Simulation summary

[PBEsol] intermetallic Ti4NbGa3 (space group No. 139): cell volume V (16 atoms) = 248.8 Å³